First-principles data

formula	symmetry	method	electron mass within layers [m_e]	electron density of states mass [m_e]	effective density of conduction states at 300 K [per cm³]	distance to the next conduction band of its spin [eV]	hole mass [m_e]	hole mass within layers [m_e]
Mn2PdO6	C2/m	r2SCAN+U+rVV10	1.6	4.0	2e+20	0.00	4.5	4.0